Simulation summary

optB86b-vdW run on Ag2 Li1 [#164] finished: unit cell volume (Z = 1) = 49.11 Å³
HSEsol run on Co1 Cu2 Ni3 [#156] finished: unit cell volume = 65.30 Å³, number of atoms in the cell = 6
HSE06 hybrid DFT run on Al6 Cu3 Li3 S13 Se1 Zn2 [#1] finished: volume of the unit cell (28 atoms) = 544.9 Å³
DFT (PBEsol) run on CsHSe [R3m] finished: volume of the unit cell (hexagonal axes) = 291.2 Å³, number of atoms in the cell = 9
r2SCAN meta-GGA run on BaTe3O7 [P21/c] finished: unit cell volume = 732.6 Å³, number of atoms in the cell = 44
r2SCAN+U run on HgFe2OF5 [I-4m2] finished: unit-cell volume = 568.1 Å³, number of atoms in the cell = 36
r2SCAN meta-GGA run on Ba1 Ca1 O6 Sr1 W1 [#7] finished: unit cell volume (20 atoms) = 287.6 Å³
r2SCAN meta-GGA run on Fe17 H3 Sm2 [#166] finished: volume of the unit cell (hexagonal axes) = 808.5 Å³, number of atoms in the cell = 66
r2SCAN meta-GGA run on NiCu8 [I4/mmm] finished: conventional cell volume = 203.3 Å³, number of formula units Z = 2
r2SCAN meta-GGA run on Hg2 Mg4 Si1 [#123] finished: unit cell volume (7 atoms) = 146.2 Å³
r2SCAN meta-GGA run on Ru5 Si2 Sn1 Zr2 [#127] finished: unit cell volume (20 atoms) = 312.0 Å³
r2SCAN+rVV10 run on PbCdBr4 [P2/c] finished: unit cell volume (12 atoms) = 385.6 Å³, volume per atom = 32.13 Å³
DFT (PBEsol) run on ReB2-type WB2 [P63/mmc] finished: unit-cell volume = 56.67 Å³, number of formula units Z = 2, volume per atom = 9.446 Å³
r2SCAN meta-GGA run on TiPt3Cu2 [Cmmm] finished: volume of the unit cell = 167.6 Å³, number of atoms in the cell = 12, volume per atom = 13.97 Å³
r2SCAN meta-GGA run on Au1 Ra1 Si3 Sr1 [#69] finished: cell volume V = 1242 Å³, number of formula units Z = 8, volume per atom = 25.88 Å³
PET-OMat-S (machine-learned potential) run on Ga4Pb [I4/m] finished: cell volume (Z = 2) = 219.7 Å³, volume per atom = 21.97 Å³